| formula | functional | remark | result |
|---|---|---|---|
| P63/m Ba4Ta2O9(10-10) on R-3m CuAlO2(01-12) | r2SCAN+rVV10 | - | work of separation 0.76 J/m^2; minimum interfacial distance 1.89 angstrom; interface dipole (ID) -2.03 eV |
| cubic Au(111) on cubic YZn(111) | r2SCAN+rVV10 | - | work of separation 3.16 J/m^2; minimum interfacial distance 2.64 angstrom; contact potential difference 2.72 eV |
| cubic CdS(110) on cubic GaAs(110) | r2SCAN+rVV10 | - | work of separation 1.43 J/m^2; minimum interfacial distance 2.34 angstrom; interface dipole (ID) 0.0563 eV |
| cubic Ta(110) on orthorhombic MgTe2O5(010) | r2SCAN+rVV10 | this method failed a lab check: work of separation | work of separation 4.55 J/m^2 |
| cubic SmRh(111) on orthorhombic GeS(100) | r2SCAN+rVV10 | this method failed a lab check: work of separation | work of separation 2.11 J/m^2 |
| tetragonal HgCdTe2(001) [zincblende (100)] on cubic CdTe(100) | r2SCAN+rVV10 | - | work of separation 1.40 J/m^2; minimum distance across the interface 2.82 angstrom; interfacial dipole step Δ_dip -0.07 eV |
| tetragonal BaNb4O6(100) on cubic ZnS(110) | r2SCAN+rVV10 | this method failed a lab check: work of separation | work of separation 1.19 J/m^2 |
| Pbam Ca2SnO4(010) on I41/amd ZrSiO4(100) | r2SCAN+rVV10 | - | work of separation 2.49 J/m^2; minimum interfacial distance 2.10 angstrom; interface dipole (ID) -2.53 eV |
| cubic TiN(100) on cubic TiPtSn(110) | r2SCAN+rVV10 | this method failed a lab check: work of separation | work of separation 1.79 J/m^2 |
| orthorhombic CsO(011) on orthorhombic GeSe(100) | r2SCAN+rVV10 | - | work of separation 0.295 J/m^2; minimum interfacial distance 3.65 angstrom; interface dipole (ID) -2.12 eV |
| cubic LaMg(100) on rhombohedral Sr2NI(10-11) | r2SCAN+rVV10 | this method failed a lab check: work of separation | work of separation 0.75 J/m^2 |
| hexagonal Nb5N6(0001) on hexagonal Ru(0001) | r2SCAN+rVV10 | - | work of separation 2.69 J/m^2; minimum interfacial distance 2.48 angstrom; contact potential difference -1.72 eV |
| trigonal Ag2F(01-11) on rhombohedral SmSI(0001) | r2SCAN+rVV10 | this method failed a lab check: work of separation | work of separation 0.36 J/m^2 |
| Pb(111) on GeO2(110) (rutile structure) | r2SCAN+rVV10 | this method failed a lab check: a work of adhesion's change between two substrates | work of separation 0.650 J/m^2; Wad (capped at 2γ_metal) 0.648 J/m^2; equilibrium wetting angle θeq 66.9 ° |
| cubic Ir(110) on cubic BAs(110) | r2SCAN+rVV10 | this method failed a lab check: work of separation | work of separation 4.14 J/m^2 |
| monoclinic Bi2Se3O10(110) on orthorhombic Sr3As4(010) | r2SCAN+rVV10 | - | work of separation 0.68 J/m^2; minimum interfacial distance 2.42 angstrom; interface dipole (ID) 0.49 eV |